DFT results

According to r2SCAN+rVV10 and r2SCAN, WMo3S8 [P-6m2, no. 187] has a position of the strongest Raman peak of 415 cm⁻¹, a percent area of the most intense Raman band of 27, a scattering efficiency of the strongest Raman-active phonon of 1100 ×10⁻⁹ per cm per sr, a sum of the scattering efficiencies of all Raman lines of 4200 ×10⁻⁹ per cm per sr and a mean ε_∞ of 11.46.